First-principles data

C₅Si₂ (Pna2₁) by r2SCAN, quasi-harmonic to first order, at constant pressure, with the electrons' part, if any -> heat capacity at constant pressure at 300 K (r2SCAN) 109.9 J/(mol K)
Ge₇Ir₃ (Im3̄m) by r2SCAN, quasi-harmonic to first order, at constant pressure, with the electrons' part, if any -> heat capacity at constant pressure at 300 K (r2SCAN) 240 J/(mol K)
BCaNi₄ (P6/mmm) by r2SCAN, quasi-harmonic to first order, at constant pressure, with the electrons' part, if any -> heat capacity at constant pressure at 300 K (r2SCAN) 135.6 J/(mol K)
CoCuTi₂ (Fm3̄m) by r2SCAN, quasi-harmonic to first order, at constant pressure, with the electrons' part, if any -> heat capacity at constant pressure at 300 K (r2SCAN) 96.0 J/(mol K)
CoTe (cobalt(II) telluride) (P6₃/mmc) by r2SCAN, quasi-harmonic to first order, at constant pressure, with the electrons' part, if any -> heat capacity at constant pressure at 300 K (r2SCAN) 50.0 J/(mol K)
Sr₂PbO₄ (strontium orthoplumbate) (Pbam) by r2SCAN, quasi-harmonic to first order, at constant pressure, with the electrons' part, if any -> heat capacity at constant pressure at 300 K (r2SCAN) 152.6 J/(mol K)
Lu2Si2O7 (C2/m) by r2SCAN, quasi-harmonic to first order, at constant pressure, with the electrons' part, if any -> heat capacity at constant pressure at 300 K (r2SCAN) 188 J/(mol K)
IK₃O (Pm3̄m) by r2SCAN, quasi-harmonic to first order, at constant pressure, with the electrons' part, if any -> heat capacity at constant pressure at 300 K (r2SCAN) 124.5 J/(mol K)
As₆CrFe₂ (P2/m) by r2SCAN, quasi-harmonic to first order, at constant pressure, with the electrons' part, if any -> heat capacity at constant pressure at 300 K (r2SCAN) 210.6 J/(mol K)
AlNbTi₄ (P2₁/m) by r2SCAN, quasi-harmonic to first order, at constant pressure, with the electrons' part, if any -> heat capacity at constant pressure at 300 K (r2SCAN) 143.4 J/(mol K)
CuIr₂Sm₂ (Immm) by r2SCAN, quasi-harmonic to first order, at constant pressure, with the electrons' part, if any -> heat capacity at constant pressure at 300 K (r2SCAN) 126.0 J/(mol K)
AlCOSc (P6₃mc) by r2SCAN, quasi-harmonic to first order, at constant pressure, with the electrons' part, if any -> heat capacity at constant pressure at 300 K (r2SCAN) 72.0 J/(mol K)
fcc Ir (Fm-3m) by r2SCAN, quasi-harmonic to first order, at constant pressure, with the electrons' part, if any -> heat capacity at constant pressure at 300 K (r2SCAN) 24.9 J/(mol K) [experimental value: heat capacity = 25 J/(mol K) (fcc)]
GdRhTe (F4̄3m) by r2SCAN, quasi-harmonic to first order, at constant pressure, with the electrons' part, if any -> heat capacity at constant pressure at 300 K (r2SCAN) 74.4 J/(mol K)
FeOsSi₂ (P2₁) by r2SCAN, quasi-harmonic to first order, at constant pressure, with the electrons' part, if any -> heat capacity at constant pressure at 300 K (r2SCAN) 89.6 J/(mol K)
Al₂Ni₆Y₃ (Im3̄m) by r2SCAN, quasi-harmonic to first order, at constant pressure, with the electrons' part, if any -> heat capacity at constant pressure at 300 K (r2SCAN) 265 J/(mol K)